DFT results

We ran DFT (r2SCAN) on Co4PrB4 (P4_2/n) and found that its volumetric mass density is 7.41 g/cm³.

When Co2Te3 (R-3c) is calculated with DFT (r2SCAN) (remark: metallic, and in good metals electrons carry most of the heat), the Pugh ratio (K/G) is 1.58, the vl is 4.16 km s⁻¹, the shear wave velocity is 2.44 km s⁻¹, the average sound speed v_avg is 2.70 km s⁻¹, the TD is 292 K and the κL,min is 0.66 W/(m·K).

We ran DFT (r2SCAN) on IrSr4Ge (C2/c) and found that its 5d orbital population per Ir atom (occupied states) is 8.8, its normalized first moment of the occupied Ir 5d projected density of states about EF is -1.84 eV, its 4s orbital population per Ge atom (occupied states) is 1.8, its normalized first moment of the occupied Ge 4s projected density of states about EF is -7.64 eV, its 4p orbital population per Ge atom (occupied states) is 4.2 and its normalized first moment of the occupied Ge 4p projected density of states about EF is -1.28 eV.

We ran DFT (r2SCAN) on Ca3Ga3SbSi2O14 (P321) and found that its Ca root mean square displacement (1D RMSD) at 298 K is 0.125 angstrom, its Ga root mean square displacement (1D RMSD) at 298 K is 0.080 angstrom, its Sb root mean square displacement (1D RMSD) at 298 K is 0.069 angstrom, its Si root mean square displacement (1D RMSD) at 298 K is 0.080 angstrom and its O root mean square displacement (1D RMSD) at 298 K is 0.108 angstrom.